First-principles data

magnesium manganese oxide Mg8Mn3O11 (R-3m)
functional: r2SCAN+U
ratio of bulk modulus to shear modulus: 1.49
longitudinal wave velocity: 8.67 km s⁻¹
speed of sound (transverse waves): 5.16 km s⁻¹
average sound speed v_avg: 5.71 km s⁻¹
Θ_D: 796 K
theoretical minimum κ_L: 2.3 W/(m K)

MoCr2Rh5 (I4/mmm)
functional: DFT-r2SCAN
remark: metallic, and in good metals electrons carry most of the heat
ratio of bulk modulus to shear modulus: 1.87
longitudinal wave velocity: 6.12 km s⁻¹
speed of sound (transverse waves): 3.42 km s⁻¹
average sound speed v_avg: 3.81 km s⁻¹
Θ_D: 473 K
theoretical minimum κ_L: 1.3 W/(m K)

ScPdPtIn intermetallic (F-43m)
functional: DFT-r2SCAN
remark: metallic, and in good metals electrons carry most of the heat
ratio of bulk modulus to shear modulus: 3.53
longitudinal wave velocity: 4.28 km s⁻¹
speed of sound (transverse waves): 1.94 km s⁻¹
average sound speed v_avg: 2.19 km s⁻¹
Θ_D: 251 K
theoretical minimum κ_L: 0.68 W/(m K)

Mo2S3Se (P-6m2)
functional: r2SCAN+rVV10
ratio of bulk modulus to shear modulus: 1.45
longitudinal wave velocity: 4.44 km s⁻¹
speed of sound (transverse waves): 2.66 km s⁻¹
average sound speed v_avg: 2.94 km s⁻¹
Θ_D: 330 K
theoretical minimum κ_L: 0.77 W/(m K)

Y3Ag2Ga4 (C2/m)
functional: DFT-r2SCAN
remark: metallic, and in good metals electrons carry most of the heat
ratio of bulk modulus to shear modulus: 1.62
longitudinal wave velocity: 4.69 km s⁻¹
speed of sound (transverse waves): 2.73 km s⁻¹
average sound speed v_avg: 3.02 km s⁻¹
Θ_D: 327 K
theoretical minimum κ_L: 0.75 W/(m K)

CoSSe2Y4 (P2/m)
functional: DFT-r2SCAN
remark: metallic, and in good metals electrons carry most of the heat
ratio of bulk modulus to shear modulus: 1.61
longitudinal wave velocity: 5.00 km s⁻¹
speed of sound (transverse waves): 2.91 km s⁻¹
average sound speed v_avg: 3.23 km s⁻¹
Θ_D: 337 K
theoretical minimum κ_L: 0.74 W/(m K)

BClN2Sr2 (Pnma)
functional: DFT-r2SCAN
ratio of bulk modulus to shear modulus: 2.87
longitudinal wave velocity: 4.91 km s⁻¹
speed of sound (transverse waves): 2.40 km s⁻¹
average sound speed v_avg: 2.69 km s⁻¹
Θ_D: 296 K
theoretical minimum κ_L: 0.73 W/(m K)

pyrochlore Hg2O7Ru2
functional: DFT-r2SCAN
ratio of bulk modulus to shear modulus: 2.20
longitudinal wave velocity: 5.74 km s⁻¹
speed of sound (transverse waves): 3.05 km s⁻¹
average sound speed v_avg: 3.41 km s⁻¹
Θ_D: 442 K
theoretical minimum κ_L: 1.2 W/(m K)

F3FeNa2O4S (P21/m)
functional: r2SCAN+U
ratio of bulk modulus to shear modulus: 1.45
longitudinal wave velocity: 4.65 km s⁻¹
speed of sound (transverse waves): 2.78 km s⁻¹
average sound speed v_avg: 3.08 km s⁻¹
Θ_D: 397 K
theoretical minimum κ_L: 1.1 W/(m K)

iron scandium tin oxide Fe2ScSnO6 (P1)
functional: r2SCAN+U
ratio of bulk modulus to shear modulus: 2.46
longitudinal wave velocity: 7.26 km s⁻¹
speed of sound (transverse waves): 3.73 km s⁻¹
average sound speed v_avg: 4.18 km s⁻¹
Θ_D: 554 K
theoretical minimum κ_L: 1.6 W/(m K)

Li2O7S2 (Pnma)
functional: DFT-r2SCAN
ratio of bulk modulus to shear modulus: 1.79
longitudinal wave velocity: 5.33 km s⁻¹
speed of sound (transverse waves): 3.02 km s⁻¹
average sound speed v_avg: 3.36 km s⁻¹
Θ_D: 437 K
theoretical minimum κ_L: 1.2 W/(m K)

KBa4Bi3O (I4/mcm)
functional: r2SCAN+rVV10
ratio of bulk modulus to shear modulus: 1.50
longitudinal wave velocity: 2.90 km s⁻¹
speed of sound (transverse waves): 1.72 km s⁻¹
average sound speed v_avg: 1.91 km s⁻¹
Θ_D: 170 K
theoretical minimum κ_L: 0.32 W/(m K)

KCrO2 (P63/mmc)
functional: r2SCAN+U
ratio of bulk modulus to shear modulus: 1.63
longitudinal wave velocity: 7.39 km s⁻¹
speed of sound (transverse waves): 4.29 km s⁻¹
average sound speed v_avg: 4.76 km s⁻¹
Θ_D: 620 K
theoretical minimum κ_L: 1.7 W/(m K)

Mg3(AsO4)2 (I-4)
functional: DFT-r2SCAN
ratio of bulk modulus to shear modulus: 1.90
longitudinal wave velocity: 7.10 km s⁻¹
speed of sound (transverse waves): 3.95 km s⁻¹
average sound speed v_avg: 4.40 km s⁻¹
Θ_D: 586 K
theoretical minimum κ_L: 1.7 W/(m K)

magnesium nickel tungsten oxide Mg2NiWO6 (P21/c)
functional: r2SCAN+U
ratio of bulk modulus to shear modulus: 1.99
longitudinal wave velocity: 6.64 km s⁻¹
speed of sound (transverse waves): 3.64 km s⁻¹
average sound speed v_avg: 4.06 km s⁻¹
Θ_D: 559 K
theoretical minimum κ_L: 1.7 W/(m K)

Fe3O3S2Sr2 (Pbam)
functional: DFT-r2SCAN
ratio of bulk modulus to shear modulus: 2.09
longitudinal wave velocity: 5.48 km s⁻¹
speed of sound (transverse waves): 2.96 km s⁻¹
average sound speed v_avg: 3.31 km s⁻¹
Θ_D: 400 K
theoretical minimum κ_L: 1.0 W/(m K)

magnesium tungsten oxide MgWO4 (Pbcn)
functional: DFT-r2SCAN
ratio of bulk modulus to shear modulus: 1.82
longitudinal wave velocity: 5.65 km s⁻¹
speed of sound (transverse waves): 3.18 km s⁻¹
average sound speed v_avg: 3.54 km s⁻¹
Θ_D: 472 K
theoretical minimum κ_L: 1.3 W/(m K)

magnesium cadmium telluride MgCd3Te4 (Amm2)
functional: r2SCAN+rVV10
ratio of bulk modulus to shear modulus: 3.10
longitudinal wave velocity: 3.35 km s⁻¹
speed of sound (transverse waves): 1.59 km s⁻¹
average sound speed v_avg: 1.79 km s⁻¹
Θ_D: 164 K
theoretical minimum κ_L: 0.34 W/(m K)

LaHfCu (P4/nmm)
functional: DFT-r2SCAN
remark: metallic, and in good metals electrons carry most of the heat
ratio of bulk modulus to shear modulus: 2.16
longitudinal wave velocity: 3.33 km s⁻¹
speed of sound (transverse waves): 1.78 km s⁻¹
average sound speed v_avg: 1.99 km s⁻¹
Θ_D: 209 K
theoretical minimum κ_L: 0.47 W/(m K)

Ba2In3Sn2 (C2/m)
functional: DFT-r2SCAN
remark: metallic, and in good metals electrons carry most of the heat
ratio of bulk modulus to shear modulus: 1.74
longitudinal wave velocity: 3.19 km s⁻¹
speed of sound (transverse waves): 1.82 km s⁻¹
average sound speed v_avg: 2.02 km s⁻¹
Θ_D: 189 K
theoretical minimum κ_L: 0.37 W/(m K)

BaPr2MnS5 (I4/mcm)
functional: DFT-r2SCAN
ratio of bulk modulus to shear modulus: 1.90
longitudinal wave velocity: 4.68 km s⁻¹
speed of sound (transverse waves): 2.60 km s⁻¹
average sound speed v_avg: 2.89 km s⁻¹
Θ_D: 298 K
theoretical minimum κ_L: 0.65 W/(m K)

Sr2ZnIn intermetallic (Fm-3m)
functional: DFT-r2SCAN
remark: metallic, and in good metals electrons carry most of the heat
ratio of bulk modulus to shear modulus: 1.65
longitudinal wave velocity: 3.40 km s⁻¹
speed of sound (transverse waves): 1.97 km s⁻¹
average sound speed v_avg: 2.19 km s⁻¹
Θ_D: 206 K
theoretical minimum κ_L: 0.41 W/(m K)

chromium cobalt boride Cr3CoB3 (Cmcm)
functional: DFT-r2SCAN
remark: metallic, and in good metals electrons carry most of the heat
ratio of bulk modulus to shear modulus: 1.16
longitudinal wave velocity: 8.37 km s⁻¹
speed of sound (transverse waves): 5.30 km s⁻¹
average sound speed v_avg: 5.83 km s⁻¹
Θ_D: 845 K
theoretical minimum κ_L: 2.5 W/(m K)

GeRh4Si3 (Pm)
functional: DFT-r2SCAN
remark: metallic, and in good metals electrons carry most of the heat
ratio of bulk modulus to shear modulus: 2.13
longitudinal wave velocity: 6.22 km s⁻¹
speed of sound (transverse waves): 3.34 km s⁻¹
average sound speed v_avg: 3.73 km s⁻¹
Θ_D: 461 K
theoretical minimum κ_L: 1.2 W/(m K)